First-principles data

## fluorite CaF2
vdW-DF results
unit-cell volume (12 atoms): 171.8 Å³